With r2SCAN, we obtain for orthorhombic intermetallic Sr$_{2}$Pd$_{3}$In$_{5}$ (space group Cmc2$_{1}$) a Sr 4d partial density of states at the Fermi level per eV per Sr atom of 0.43, a Pd 4d partial density of states at the Fermi level per eV per Pd atom of 0.21, an In 5s partial density of states at the Fermi level per eV per In atom of 0.070 and an In 5p partial density of states at the Fermi level per eV per In atom of 0.53.
With r2SCAN+rVV10, we obtain for triclinic ordered Sb$_{2}$Se$_{0.75}$S$_{2.25}$ (space group P-1) a volume per atom of 25.4 A^3/atom.
With HSE06, we obtain for monoclinic potassium sodium rhodium fluoride (KNa$_{2}$RhF$_{6}$) (space group P2$_{1}$/c) a computed smallest direct gap of 4.75 eV and a computed electronic band gap E$_{g}$ with SOC included of 4.62 eV.
Calculations on monoclinic indium gallium aluminum antimonide (InGaAlSb$_{3}$) (space group Cm) with r2SCANh+SOC yield an excess enthalpy over a mechanical mixture of Cm Ga$_{2}$AlSb$_{3}$ and Cm In$_{2}$AlSb$_{3}$ of 5.282 meV per atom.
With r2SCAN, we obtain for orthorhombic yttrium nickel germanide (Y$_{4}$NiGe$_{8}$) (space group Pmm2) an abs. cross section per particle volume (small sphere in water, 400–700 nm) of 16 μm²/μm³ and an abs. cross section per particle volume (small sphere in water, 700–1350 nm) of 6.4 μm²/μm³.
Calculations on monoclinic intermetallic La$_{2}$Rh$_{2}$Al$_{3}$ (space group C2/m) with r2SCAN yield a formation energy of -0.83 eV per atom.
With r2SCAN+rVV10, we obtain for monoclinic C$_{6}$H$_{6}$CoN$_{8}$O$_{4}$ (space group C2/c) a 46 component of the elastic stiffness tensor in Voigt notation of -0.9 GPa.
With r2SCAN with HSE06 band edges, we obtain for interstitial H in α-ZnP2 (space group P43212) (in the growth that favours it most) a defect formation energy with E$_{F}$ halfway between the VBM and CBM of 1.62 eV.